DFT results

## CuNi6Ti5 (space group No. 71)
r²SCAN results
volume of the unit cell (24 atoms): 311.9 Å³

## Co2IrPd2 (space group No. 194)
r²SCAN results
volume of the unit cell: 134.1 Å³
number of atoms in the cell: 10

## Ca3Ni8Pt (space group No. 166)
r²SCAN results
cell volume (hexagonal axes): 527.0 Å³
number of atoms in the cell: 36

## HfGe4O10 (space group Pnnm)
r²SCAN results
unit cell volume (30 atoms): 295.8 Å³

## WMo2Cr (space group P4/mmm)
r2SCAN+rVV10 results
conventional cell volume: 58.47 Å³
number of atoms in the cell: 4

## SrMgPdSnGe (space group C2221)
optB86b-vdW results
conventional cell volume (20 atoms): 457.2 Å³

## LiTlMg2Te3 (space group P3m1)
r²SCAN results
volume of the unit cell: 224.4 Å³
number of formula units Z: 1

## Pt5Sc (space group No. 191)
r²SCAN results
volume of the conventional unit cell: 105.4 Å³
number of formula units Z: 1

## B4V (space group No. 71)
N12 results
volume of the conventional unit cell: 77.29 Å³
number of formula units Z: 2

## O6ScY3 (space group No. 148)
r2SCAN+D3(BJ) results
unit cell volume (hexagonal axes): 839.4 Å³
number of formula units Z: 6
volume per atom: 13.99 Å³

## KNd2S3 (space group P63/mmc)
r²SCAN results
cell volume V: 316.7 Å³
number of formula units Z: 2
volume per atom: 26.39 Å³

## SiSn (space group No. 186)
GGA-PBE results
unit cell volume: 111.7 Å³
number of formula units Z: 2

## O2TeY2 (space group No. 139)
r²SCAN results
cell volume (Z = 2): 191.9 Å³

## Cs2I6Sn (space group No. 225)
GGA-PBEsol results
unit cell volume (Z = 4): 1543 Å³
volume per atom: 42.87 Å³

## MoTa (space group No. 65)
PET-OMAD-S (machine-learned potential) results
volume of the unit cell: 65.44 Å³
number of formula units Z: 2
volume per atom: 16.36 Å³

## InMgNi2 (space group No. 123)
r²SCAN results
cell volume: 57.48 Å³
number of formula units Z: 1

## Au3S2Te2V (space group No. 35)
GGA-PBEsol results
unit-cell volume: 420.2 Å³
number of formula units Z: 2

## CdMg3Se6Zn2 (space group No. 8)
HSE results
cell volume V (24 atoms): 615.5 Å³

## cubic double perovskite Ba2DyMoO6
r²SCAN results
unit cell volume: 592.8 Å³
number of atoms in the cell: 40

## CuGeNO (space group No. 26)
r²SCAN results
conventional cell volume (8 atoms): 105.9 Å³

## L12-ordered Fe3Pt
EAM (force field) results
conventional cell volume (4 atoms): 47.73 Å³
volume per atom: 11.93 Å³

## Ba3HfO9Ti2 (space group No. 123)
MACE-MPA-0 (machine-learned potential) results
conventional cell volume (Z = 1): 205.9 Å³

## B3Cr5 (space group No. 140)
r²SCAN results
unit cell volume (32 atoms): 288.6 Å³

## GeO4Sn (space group No. 109)
r²SCAN results
unit cell volume: 257.0 Å³
number of atoms in the cell: 24